DFT results

Ca5Hg3 [I4/mcm] was studied in r2SCAN (remark: metallic, and in good metals electrons carry most of the heat), where its Pugh ratio (K/G) equals 3.48, its longitudinal speed of sound equals 2.84 km s⁻¹, its transverse wave speed cT equals 1.30 km s⁻¹, its average sound speed v_avg equals 1.46 km s⁻¹, its θD equals 139 K and its amorphous limit of the lattice thermal conductivity equals 0.31 W/m·K.

Fe(H2PO4)3 [R-3c] was studied in r2SCAN+U, where its Pugh ratio (K/G) equals 2.30, its longitudinal speed of sound equals 5.44 km s⁻¹, its transverse wave speed cT equals 2.85 km s⁻¹, its average sound speed v_avg equals 3.19 km s⁻¹, its θD equals 412 K and its amorphous limit of the lattice thermal conductivity equals 1.2 W/m·K.

BaNiSn [C2/m] was studied in r2SCAN (remark: metallic, and in good metals electrons carry most of the heat), where its Pugh ratio (K/G) equals 1.53, its longitudinal speed of sound equals 3.03 km s⁻¹, its transverse wave speed cT equals 1.79 km s⁻¹, its average sound speed v_avg equals 1.99 km s⁻¹, its θD equals 195 K and its amorphous limit of the lattice thermal conductivity equals 0.40 W/m·K.

Within r2SCAN+U+rVV10, (NH4)2VOF4 [Pna21] is found to have a Pugh ratio (K/G) of 1.96, a longitudinal speed of sound of 5.13 km s⁻¹, a transverse wave speed cT of 2.83 km s⁻¹, an average sound speed v_avg of 3.15 km s⁻¹, a θD of 472 K and an amorphous limit of the lattice thermal conductivity of 1.5 W/m·K.

Within r2SCAN, Ca3CoN3 [Cmcm] is found to have a Pugh ratio (K/G) of 1.88, a longitudinal speed of sound of 6.73 km s⁻¹, a transverse wave speed cT of 3.76 km s⁻¹, an average sound speed v_avg of 4.18 km s⁻¹, a θD of 505 K and an amorphous limit of the lattice thermal conductivity of 1.3 W/m·K.

Within r2SCAN, Ba2BiTaO6 [C2/m] is found to have a Pugh ratio (K/G) of 2.95, a longitudinal speed of sound of 4.98 km s⁻¹, a transverse wave speed cT of 2.40 km s⁻¹, an average sound speed v_avg of 2.70 km s⁻¹, a θD of 321 K and an amorphous limit of the lattice thermal conductivity of 0.87 W/m·K.

Within r2SCAN, Zr3NiSi3 [C2/m] (remark: metallic, and in good metals electrons carry most of the heat) is found to have a Pugh ratio (K/G) of 1.65, a longitudinal speed of sound of 6.92 km s⁻¹, a transverse wave speed cT of 4.01 km s⁻¹, an average sound speed v_avg of 4.45 km s⁻¹, a θD of 521 K and an amorphous limit of the lattice thermal conductivity of 1.3 W/m·K.

Within r2SCAN, Sc4InSnN2 [P-6m2] (remark: metallic, and in good metals electrons carry most of the heat) is found to have a Pugh ratio (K/G) of 1.44, a longitudinal speed of sound of 6.36 km s⁻¹, a transverse wave speed cT of 3.81 km s⁻¹, an average sound speed v_avg of 4.22 km s⁻¹, a θD of 488 K and an amorphous limit of the lattice thermal conductivity of 1.2 W/m·K.

Y2MgIr4Si3 [P-4m2] was studied in r2SCAN (remark: metallic, and in good metals electrons carry most of the heat), where its Pugh ratio (K/G) equals 3.29, its longitudinal speed of sound equals 4.83 km s⁻¹, its transverse wave speed cT equals 2.25 km s⁻¹, its average sound speed v_avg equals 2.53 km s⁻¹, its θD equals 293 K and its amorphous limit of the lattice thermal conductivity equals 0.78 W/m·K.

Within r2SCAN, LaRhIrP2 [P4/nmm] (remark: metallic, and in good metals electrons carry most of the heat) is found to have a Pugh ratio (K/G) of 2.27, a longitudinal speed of sound of 5.35 km s⁻¹, a transverse wave speed cT of 2.82 km s⁻¹, an average sound speed v_avg of 3.15 km s⁻¹, a θD of 364 K and an amorphous limit of the lattice thermal conductivity of 0.92 W/m·K.

Within r2SCAN, Ca2Mg2In2N [I4_1/amd] (remark: metallic, and in good metals electrons carry most of the heat) is found to have a Pugh ratio (K/G) of 1.35, a longitudinal speed of sound of 5.20 km s⁻¹, a transverse wave speed cT of 3.17 km s⁻¹, an average sound speed v_avg of 3.50 km s⁻¹, a θD of 375 K and an amorphous limit of the lattice thermal conductivity of 0.83 W/m·K.

Mg2InSb2 [P-3m1] was studied in r2SCAN+rVV10 (remark: metallic, and in good metals electrons carry most of the heat), where its Pugh ratio (K/G) equals 3.80, its longitudinal speed of sound equals 3.41 km s⁻¹, its transverse wave speed cT equals 1.51 km s⁻¹, its average sound speed v_avg equals 1.70 km s⁻¹, its θD equals 168 K and its amorphous limit of the lattice thermal conductivity equals 0.39 W/m·K.

AuTl2 [I4/mcm] was studied in r2SCAN (remark: metallic, and in good metals electrons carry most of the heat), where its Pugh ratio (K/G) equals 6.04, its longitudinal speed of sound equals 2.06 km s⁻¹, its transverse wave speed cT equals 0.76 km s⁻¹, its average sound speed v_avg equals 0.86 km s⁻¹, its θD equals 87 K and its amorphous limit of the lattice thermal conductivity equals 0.23 W/m·K.

V2S3 [P2_1/c] was studied in r2SCAN, where its Pugh ratio (K/G) equals 1.36, its longitudinal speed of sound equals 6.03 km s⁻¹, its transverse wave speed cT equals 3.67 km s⁻¹, its average sound speed v_avg equals 4.06 km s⁻¹, its θD equals 468 K and its amorphous limit of the lattice thermal conductivity equals 1.1 W/m·K.

Within r2SCAN, Cu3ZnSi [R-3m] (remark: metallic, and in good metals electrons carry most of the heat) is found to have a Pugh ratio (K/G) of 2.06, a longitudinal speed of sound of 5.20 km s⁻¹, a transverse wave speed cT of 2.82 km s⁻¹, an average sound speed v_avg of 3.15 km s⁻¹, a θD of 396 K and an amorphous limit of the lattice thermal conductivity of 1.1 W/m·K.

Within r2SCAN, Sc4PSe3 [Cmmm] (remark: metallic, and in good metals electrons carry most of the heat) is found to have a Pugh ratio (K/G) of 1.62, a longitudinal speed of sound of 5.91 km s⁻¹, a transverse wave speed cT of 3.44 km s⁻¹, an average sound speed v_avg of 3.81 km s⁻¹, a θD of 418 K and an amorphous limit of the lattice thermal conductivity of 0.96 W/m·K.